{"formula": "monoclinic CrBiO3", "case": "at T = 600 K", "xc": "r2SCAN+U", "phonon frequency at 50% of cumulative κ_lat (grain size 100 nm) [cm^-1]": 59, "phonon frequency at 90% of cumulative κ_lat (grain size 100 nm) [cm^-1]": 304}
{"formula": "InIrPdCa2", "sg": "#59", "case": "(2,2) superlattice", "xc": "PET-OMAD-S (machine-learned potential)", "mean atomic volume [Å^3/atom]": 22.0}
{"formula": "PuPd6Au", "sg": "P4/mmm", "xc": "r2SCAN", "nearest-neighbour spacing d(Pd–Pd) [Å]": 2.83, "minimum palladium–gold bond distance d_min [Å]": 2.84, "minimum plutonium–palladium bond distance d_min [Å]": 2.84}
{"formula": "a-SiO2–MgO (78 mol% SiO2, 22 mol% MgO)", "xc": "r2SCAN with HSE06's shift", "remark": "a learned potential made the glass", "theoretical Tauc gap [eV]": 6.513, "index of refraction at 633 nm": 1.490}
{"formula": "Ru2SiGe3", "sg": "#156", "case": "same cell size and shape as Sn2SiGe3", "xc": "HSEsol+SOC", "remark": "doubtful: a control may not isolate what it is meant to, or may not be quite as described", "near-Fermi-level density of states (DOS, window half-width ≈ 0.2 eV) [states/eV per atom]": 0.378}
{"formula": "Ag2BrI", "case": "2D sheet, 180°-twisted bilayer, I-on-Br stacking", "xc": "SCAN", "remark": "doubtful", "conduction band minimum below the vacuum level [eV]": 4.77}
{"formula": "AgCaSeF", "sg": "#129", "xc": "r2SCAN+SOC", "ratio of electrical conductivity to relaxation time at 900 K without doping [×10¹⁸ per Ω m s]": 0.00073}
{"formula": "SnPbSeTe", "sg": "#38", "case": "ε_biax = +2% in the (010) plane", "xc": "LDA", "strain energy per atom [meV atom⁻¹]": 4.263, "mean in-plane stress (negative in compression) [GPa]": 1.116}
{"formula": "Cd2TeSe", "sg": "#115", "case": "interstitial Se, growth conditions giving the lowest defect formation energy", "xc": "r2SCAN+rVV10 with HSE06 band edges", "formation energy E_f of the defect with charge 0 for a Fermi level at the top of the valence band [eV]": 1.51, "formation energy E_f of the defect with charge -1 for a Fermi level at the top of the valence band [eV]": 3.66, "formation energy E_f of the defect with charge -2 for a Fermi level at the top of the valence band [eV]": 5.20}
{"formula": "Y4PSe2S", "sg": "#10", "xc": "PBEsol", "near-Fermi-level density of states (DOS, window half-width ≈ 0.4 eV) [states/eV per atom]": 0.371}
{"formula": "PtNbSi (110) surface", "sg": "#62", "case": "film thickness 8.2 Å", "xc": "EV93", "near-Fermi-level density of states (DOS, window half-width ≈ 0.2 eV) [states/eV per atom]": 0.690}
{"formula": "Ga5ZnMg2", "sg": "#55", "xc": "r2SCAN", "G-modulus [GPa]": 18.8, "E [GPa]": 51.1, "Poisson ratio": 0.36, "density [g/cm^3]": 5.55, "bulk modulus [GPa]": 60.6, "universal anisotropy": 0.41}
{"formula": "K3BN2", "sg": "#167", "xc": "r2SCAN", "electron DOS effective mass [m_e]": 0.47, "effective density of states in the conduction band at 300 K [cm⁻³]": 8.2e+18, "energy separation between the two lowest conduction bands [eV]": 1.86, "hole effective mass mh* [m_e]": 8.4, "hole density-of-states effective mass [m_e]": 16, "hole effective density of states (Nv) at 300 K [cm⁻³]": 1.6e+21}
{"formula": "PtCo2Sc3", "sg": "#123", "xc": "r2SCAN", "ρ × λ (worst axis) [×10⁻¹⁶ Ω m²]": 17.3, "degree of spin polarization of the current [%]": 51}
{"formula": "MnN2H6F2", "sg": "#12", "xc": "r2SCAN+U+rVV10", "ΔEf [eV per atom]": -1.10}
{"formula": "Sn2PtS3Se3", "sg": "Cm", "case": "+2% biaxial strain in the (001) plane, other dimensions held", "xc": "rVV10", "lowest zone-center optical phonon frequency (negative if imaginary) [cm^-1]": 51.44}
{"formula": "RhCrV2", "sg": "#123", "xc": "r2SCAN", "magnetization M [μB/atom]": 0.26}
{"formula": "AuTi4AsN2 (11-20) surface", "sg": "#187", "case": "film thickness 6.1 Å", "xc": "PBEsol", "near-Fermi-level density of states (DOS, window half-width ≈ 0.2 eV) [states/eV per atom]": 0.602}
{"formula": "Rb3HSe2O8", "sg": "#15", "case": "conduction electrons", "xc": "HSE06+SOC", "thermoelectric power (TEP) at 600 K with doping of 1e+18 per cubic centimetre [uV/K]": -502, "thermoelectric power (TEP) at 600 K with doping of 1e+19 per cubic centimetre [uV/K]": -306, "thermoelectric power (TEP) at 600 K with doping of 1e+20 per cubic centimetre [uV/K]": -130}
{"formula": "Fe2PtAu", "sg": "Pmmm", "xc": "r2SCAN", "Fe 3d partial density of states at the Fermi level per eV per Fe atom": 0.61, "Pt 5d partial density of states at the Fermi level per eV per Pt atom": 0.17, "Au 5d partial density of states at the Fermi level per eV per Au atom": 0.12}
{"formula": "Bi3SnY4", "sg": "#221", "xc": "r2SCAN+rVV10", "⟨V_Bader⟩(Y) [Å^3]": 17.6, "⟨V_Bader⟩(Sn) [Å^3]": 43.6, "⟨V_Bader⟩(Bi) [Å^3]": 44.2}
{"formula": "Ti5Si", "sg": "#155", "case": "neutral Si vacancy, 24-atom supercell", "xc": "r2SCAN-L", "near-Fermi-level density of states (DOS, window half-width ≈ 0.4 eV) [states/eV per atom]": 1.095}
{"formula": "Sn3O4", "sg": "P42/mbc", "xc": "r2SCAN", "effective mass of electrons [m_e]": 0.35}
{"formula": "MnBa2S3F2", "sg": "#62", "xc": "r2SCAN", "effective mass of electrons along the crystallographic a axis [m_e]": 4.3, "electron effective mass along the c axis [m_e]": 26}
{"formula": "Ta5NbC3", "sg": "P3m1", "xc": "HSE06", "near-Fermi-level density of states (DOS, window half-width ≈ 0.2 eV) [states/eV per atom]": 0.206}
{"formula": "InPt2Y2", "sg": "#127", "xc": "PBEsol+SOC", "plasma frequency [eV]": 3.8, "RMS Fermi speed [×10⁶ m/s]": 0.40, "density of states at the Fermi level for both spins [per eV per atom]": 0.74, "λep": 0.62, "λtr": 0.64, "phonon energy at which the cumulative transport electron-phonon coupling reaches half its total [meV]": 9.3}
{"formula": "AlPt2Mg3Y3", "sg": "#189", "xc": "r2SCAN", "Y 4d partial density of states at the Fermi level per eV per Y atom": 1.06, "Pt 5d partial density of states at the Fermi level per eV per Pt atom": 0.19, "Al 3p partial density of states at the Fermi level per eV per Al atom": 0.79}
{"formula": "TiZrPb2O6 (11-20) surface", "sg": "#160", "case": "terminated by O over half a plane of O and Pb2ZrTiO2, from the bulk band edges", "xc": "r2SCAN", "surface ionization potential (IP) [eV]": 5.00}
{"formula": "AlInSc2N4", "sg": "#156", "xc": "PET-OMAD-S (machine-learned potential)", "mean atomic volume [Å^3/atom]": 13.5}
{"formula": "In3Rh2Sc2", "sg": "#12", "xc": "r2SCAN", "In 5p orbital occupancy per atom": 2.3, "mean energy of the filled indium 5p states measured from the Fermi level [eV]": -3.17}
{"formula": "Pt3MnLa2Sb4", "sg": "#115", "xc": "r2SCAN", "⟨V_Bader⟩(La) [Å^3]": 23.4, "⟨V_Bader⟩(Mn) [Å^3]": 14.9, "⟨V_Bader⟩(Pt) [Å^3]": 25.1, "⟨V_Bader⟩(Sb) [Å^3]": 23.7}
{"formula": "Rh2LaB2", "sg": "#139", "xc": "r2SCAN", "position of the reflectivity dip [nm]": 450, "reflectance R(λ_dip) [%]": 42}